Calculated properties

[r²SCAN+DMFT at 600 K with a fixed double counting] Ti2Co3Sn2 (R3m), double counting: fixed, bands: r2scan, kelvin: 600: relative resistivity variation (assumed scattering rate 1/τ → 0.1/τ) = 24 %, electronic thermal conductivity κ_e in the paramagnetic state at 600 K from DMFT = 2.5 W/(m K)